{"formula": "K2CrOF5", "sg": "Cmcm", "xc": "r²SCAN+U", "remark": "the magnetic order is undecided", "total magnetic moment per formula unit [μB]": 0.00}
{"formula": "Al2Se3", "sg": "R-3m", "xc": "r²SCAN+D4", "magnetic moment per formula unit [μB]": 0.00}
{"formula": "LiMnPd2O4", "sg": "Cccm", "xc": "HSE06", "net magnetic moment [μB/formula unit]": 0.00}
{"formula": "MnIrP", "sg": "F-43m", "xc": "r2SCAN", "total spin moment [μB per formula unit]": 3.0}
{"formula": "ZrNbMoN5", "sg": "Cmc2_1", "xc": "r2SCAN", "total magnetic moment [μB/formula unit]": 0.00}
{"formula": "BiIrTe", "sg": "Pmn2_1", "xc": "PBEsol", "total spin moment per formula unit [μB]": 0.00}
{"formula": "Fe2Co2H", "sg": "I4/mmm", "xc": "r2SCAN", "total magnetic moment per formula unit [μB]": 9.43}
{"formula": "Co7Si", "sg": "Fm-3m", "xc": "SCAN", "total spin moment [μB/formula unit]": 10.98}